| Compound | Space group | System | Method | Remark | Result |
|---|---|---|---|---|---|
| Ir3PtGa4 | P4/mmm | - | r²SCAN | - | 450 nm reflectance 42 %; 550 nm reflectance 50 %; 633 nm reflectance 57 %; 650 nm reflectance 57 % |
| C7H8KNO3 | P21/c | - | r2SCAN+rVV10 | - | ΔE_hull 109 meV per atom; E_coh 4.88 eV/atom; crystallographic density Dx 1.63 g/cm^3 |
| Cd2O7P2 | P-1 | (010)-oriented surface, top layer half a plane of O, then O, from the bulk band edges | r²SCAN | - | surface electron affinity 4.41 eV |
| TaZn16 | Cmcm | - | r²SCAN | - | ρλ along the worst axis 35.4 ×10⁻¹⁶ Ω m² |
| BaPt2Zn3 | Cmcm | - | r²SCAN | - | average net Bader charge per Ba atom 1.26 e; average net Bader charge per Pt atom -0.99 e; average net Bader charge per Zn atom 0.24 e |
| BaLaAuSeS2 | Cmcm | interstitial H | r2SCAN+rVV10 with HSE06 band edges | - | transition level ε(−1/+1) measured from the VBM 1.47 eV; transition level ε(−1/+1) measured down from the CBM 0.96 eV |
| Al6FeGa2 | P-62m | - | r²SCAN | - | Fe–Al nearest-neighbor distance 2.43 angstrom; Ga–Al nearest-neighbor distance 2.65 angstrom |
| ordered Zr2Ge0.5Si0.5 | I422 | -1.5% biaxial strain parallel to (100) | MACE-MPA-0 (machine-learned potential) | - | lowest optical-branch frequency at the BZ center (negative for an imaginary mode) 104.7 cm⁻¹ |
| GaN | - | complex of iron on the gallium site and lithium on the gallium site | HSE06 | another spin is within 0.1 eV | net magnetic moment of the defect with charge 0 5 Bohr magnetons |
| La2NiTe | R-3m | - | r2SCAN+rVV10 | - | Re εr at 633 nm wavelength 11; imaginary part of the relative permittivity at 633 nm 7.6 |
| AgAlSSe | I212121 | (011)-oriented surface, top layer S, then Al, from the bulk band edges | HSE06 | - | surface electron affinity 4.06 eV |
| In5NaPt | P4/mmm | - | r²SCAN | - | calculated fundamental gap including spin–orbit effects 0.00 eV |